| Compound | Symmetry | Case | Theory | Remark | Result | experimental value |
|---|---|---|---|---|---|---|
| Au₄Ni₃ | No. 139 | +2.4% strain along [100], no Poisson relaxation | PBEsol+DMFT | - | electronic specific-heat coefficient γ 37.828 mJ/(mol K²) | - |
| NiGa(BO3)2 | P-1 | - | r²SCAN+U | - | S_vib(50 K) 3 J/(mol K); S_vib(100 K) 19 J/(mol K); S_vib(200 K) 71 J/(mol K); S_vib(298 K) 124 J/(mol K); S_vib(600 K) 252 J/(mol K); S_vib(1000 K) 365 J/(mol K) | - |
| NbRu3Si4 | R3 | - | PBEsol+DMFT | - | electronic specific-heat coefficient γ 11.816 mJ/(mol K²) | - |
| BiIr₂O₇ | No. 74 | - | PET-OMat, harmonic, on a structure that the potential relaxed and DFT didn't | - | upper edge divided by lower edge of the lowest-frequency gap in the phonon spectrum computed with a machine-learning force field (1 without a gap) 1.26; ZPE (MLIP) 63.9 meV per atom; S_vib (298 K, MLIP) 216 J/(mol K) | - |
| B₃Ti₂ | No. 63 | - | r2SCAN | - | ΔE_hull 1 meV per atom; E_coh 6.62 eV per atom; D(E_F) 0.27 per eV per atom; unrenormalised electronic heat capacity coefficient 3.25 mJ/(mol K²); density 4.56 g/cm^3 | - |
| chalcopyrite GaLiTe₂ | - | - | a learned potential, harmonic, on a structure that the potential relaxed and DFT didn't | - | upper edge divided by lower edge of the lowest-frequency gap in the phonon spectrum computed with a machine-learning force field (1 without a gap) 1.15; ZPE (MLIP) 32.2 meV per atom; S_vib (298 K, MLIP) 147.6 J/(mol K) | - |
| MoSe₂Sn₃Te₆ | No. 156 | - | PBEsol+DMFT | - | electronic specific-heat coefficient γ 13.97 mJ/(mol K²) | - |
| K3SnAs3 | Cm | - | r²SCAN+rVV10 | - | ΔE_hull 56 meV per atom; E_coh 2.71 eV per atom; D(E_F) 0.12 per eV per atom; unrenormalised electronic heat capacity coefficient 2.03 mJ/(mol K²); density 3.54 g/cm^3; heat of formation with spin-orbit effects included -0.507 eV per atom | - |
| Ir₂PtRh | No. 25 | - | r2SCAN | - | ΔE_hull 26 meV per atom; E_coh 6.34 eV per atom; D(E_F) 0.99 per eV per atom; unrenormalised electronic heat capacity coefficient 9.32 mJ/(mol K²); density 19.77 g/cm^3; heat of formation with spin-orbit effects included -0.005 eV per atom | - |
| GaSi₃Y₃ | No. 44 | - | r2SCAN | - | ΔE_hull 13 meV per atom; E_coh 4.99 eV per atom; D(E_F) 0.36 per eV per atom; unrenormalised electronic heat capacity coefficient 5.88 mJ/(mol K²); density 4.75 g/cm^3 | - |
| amorphous As₀.₃₉Se₀.₅₅S₀.₀₆ | - | - | r²SCAN+rVV10 | a learned potential made the glass | vibrational entropy at 300 K 4.96 k_B per atom; zero-point energy per atom 27.1 meV per atom | - |
| Si₄Zn₄Zr₅ | No. 87 | - | r2SCAN | - | ΔE_hull 82 meV per atom; E_coh 4.72 eV per atom; D(E_F) 0.32 per eV per atom; unrenormalised electronic heat capacity coefficient 9.9 mJ/(mol K²); density 6.25 g/cm^3 | - |
| Ca₃Pd₄Sn₄ | No. 71 | - | r2SCAN | - | ΔE_hull 69 meV per atom; E_coh 3.96 eV per atom; D(E_F) 0.47 per eV per atom; unrenormalised electronic heat capacity coefficient 12.2 mJ/(mol K²); density 6.65 g/cm^3; heat of formation with spin-orbit effects included -0.709 eV per atom | - |
| Zr5AlSb3 | P63/mcm | - | r2SCAN | - | S_vib(50 K) 25.2 J/(mol K); S_vib(100 K) 96.3 J/(mol K); S_vib(200 K) 216.9 J/(mol K); S_vib(298 K) 298.8 J/(mol K); S_vib(600 K) 450.0 J/(mol K); S_vib(1000 K) 563.4 J/(mol K) | - |
| GeSc₃ | No. 86 | - | r2SCAN | - | ΔE_hull 41 meV per atom; E_coh 4.56 eV per atom; D(E_F) 0.93 per eV per atom; unrenormalised electronic heat capacity coefficient 8.76 mJ/(mol K²); density 3.93 g/cm^3 | - |
| Au₃IrY₄ | No. 123 | - | r2SCAN | - | ΔE_hull 34 meV per atom; E_coh 5.14 eV per atom; D(E_F) 0.59 per eV per atom; unrenormalised electronic heat capacity coefficient 11.12 mJ/(mol K²); density 10.63 g/cm^3; heat of formation with spin-orbit effects included -0.916 eV per atom | - |
| GaMgRhSc | No. 216 | - | r2SCAN | - | ΔE_hull 114 meV per atom; E_coh 4.12 eV per atom; D(E_F) 0.48 per eV per atom; unrenormalised electronic heat capacity coefficient 4.48 mJ/(mol K²); density 6.00 g/cm^3 | - |
| AlLaNY₂ | No. 123 | - | PBEsol | - | average linear CTE at 300 K 7.851 10⁻⁶/K; macroscopic Grüneisen parameter at 300 K 1.177; heat capacity at constant pressure (300 K) 117.25 J/(mol K); 298.15 K entropy 164.25 J/(mol K) | - |
| FeO₆Pd₂ | No. 162 | - | r²SCAN+rVV10 | - | S_vib(50 K) 9.0 J/(mol K); S_vib(100 K) 32.4 J/(mol K); S_vib(200 K) 90.0 J/(mol K); S_vib(298 K) 147.6 J/(mol K); S_vib(600 K) 279.0 J/(mol K); S_vib(1000 K) 387.9 J/(mol K) | - |
| Y2PtAl6Ge4 | R-3m | - | r2SCAN | - | ΔE_hull 0.0 meV per atom; E_coh 4.57 eV per atom; D(E_F) 0.20 per eV per atom; unrenormalised electronic heat capacity coefficient 6.2 mJ/(mol K²); density 5.29 g/cm^3; heat of formation with spin-orbit effects included -0.649 eV per atom | - |
| AlBaF₇Mn | No. 15 | - | r²SCAN+U | - | S_vib(50 K) 23 J/(mol K); S_vib(100 K) 72 J/(mol K); S_vib(200 K) 168 J/(mol K); S_vib(298 K) 245 J/(mol K); S_vib(600 K) 402 J/(mol K); S_vib(1000 K) 526 J/(mol K) | - |
| Al2WMo | P4mm | - | PBEsol+DMFT | - | electronic specific-heat coefficient γ 4.180 mJ/(mol K²) | - |
| Bi₂Pd₈Sb | No. 12 | - | r2SCAN | - | ΔE_hull 28 meV per atom; E_coh 3.92 eV per atom; D(E_F) 0.42 per eV per atom; unrenormalised electronic heat capacity coefficient 11.0 mJ/(mol K²); density 12 g/cm^3; heat of formation with spin-orbit effects included -0.251 eV per atom | - |
| amorphous Si₀.₂₁Te₀.₄₉Se₀.₃ | - | - | r²SCAN+rVV10 | a learned potential made the glass | vibrational entropy at 300 K 5.11 k_B per atom; zero-point energy per atom 29.2 meV per atom | - |
| AgInLa₃ | No. 63 | - | r2SCAN | - | ΔE_hull 44 meV per atom; E_coh 3.77 eV per atom; D(E_F) 0.78 per eV per atom; unrenormalised electronic heat capacity coefficient 9.25 mJ/(mol K²); density 6.72 g/cm^3 | - |
| Ba₄Ir | No. 141 | - | r2SCAN | - | ΔE_hull 28 meV per atom; E_coh 3.24 eV per atom; D(E_F) 0.86 per eV per atom; unrenormalised electronic heat capacity coefficient 10.10 mJ/(mol K²); density 5.13 g/cm^3; heat of formation with spin-orbit effects included -0.161 eV per atom | - |
| B2 IRb | - | - | r²SCAN+rVV10, harmonic | - | upper-to-lower edge frequency ratio of the lowest phonon band gap (r2SCAN, 1 if no gap) 1; r2SCAN ZPE 11.3 meV per atom; r2SCAN vibrational entropy at 298 K 113.4 J/(mol K) | IRb (Fm-3m): standard entropy 28.21 cal/(mol K) (298 K) |
| La2Sc2CBi2 | I4/mmm | - | r²SCAN+rVV10 | - | ΔE_hull 0.0 meV per atom; E_coh 5.25 eV per atom; D(E_F) 0.62 per eV per atom; unrenormalised electronic heat capacity coefficient 10.15 mJ/(mol K²); density 7.42 g/cm^3; heat of formation with spin-orbit effects included -0.986 eV per atom | - |
| BaS₃ | No. 113 | - | r²SCAN+rVV10 | - | C_V,m at 50 K 30.8 J/(mol K); C_V,m at 100 K 60.0 J/(mol K); C_V,m at 200 K 82.8 J/(mol K); C_V,m at 298 K 90.8 J/(mol K); C_V,m at 600 K 97.2 J/(mol K); C_V,m at 1000 K 98.8 J/(mol K) | - |
| La₆NRu₂ | No. 14 | - | r2SCAN | - | ΔE_hull 25 meV per atom; E_coh 5.10 eV per atom; D(E_F) 0.76 per eV per atom; unrenormalised electronic heat capacity coefficient 16.11 mJ/(mol K²); density 7.06 g/cm^3 | - |
| Co₄GaGe₂Li | No. 123 | - | PBEsol+DMFT | - | electronic specific-heat coefficient γ 15.040 mJ/(mol K²) | - |
| amorphous Ge₀.₁₅As₀.₁₁Se₀.₅₅S₀.₁₉ | - | - | r²SCAN+rVV10 | a learned potential made the glass | vibrational entropy at 300 K 4.70 k_B per atom; zero-point energy per atom 30.8 meV per atom | - |